Calculated properties

PBEsol gives Y₃ZnCd₂In₆ (C2/m) a volume of the conventional unit cell of 543.9 Å³ and a number of formula units Z of 2.
MACE-MPA-0 (machine-learned potential) gives B1 zirconium(III) nitride a volume of the unit cell of 97.95 Å³ and a number of atoms in the cell of 8.
r²SCAN+rVV10 predicts that LaYTe2 (R3m) has a unit cell volume (hexagonal axes) of 377.6 Å³, a number of atoms in the cell of 12 and a volume per atom of 31.47 Å³.
r²SCAN predicts that Mg₃Se₂S (Cc) has a unit-cell volume of 600.7 Å³ and a number of atoms in the cell of 24.
r²SCAN gives Sc₃Mg₂Zr (P4/mmm) a volume of the conventional unit cell of 142.1 Å³ and a number of atoms in the cell of 6.
r²SCAN+rVV10 predicts that KCuTiTe₃ (Cmcm) has a cell volume V (24 atoms) of 656.2 Å³.
EAM (force field) predicts that B2 CoFe (Pm-3m) has a unit cell volume of 22.75 Å³ and a number of atoms in the cell of 2.
r²SCAN+rVV10 predicts that BaCdF₄ (C2/c) has a cell volume of 414.0 Å³ and a number of atoms in the cell of 24.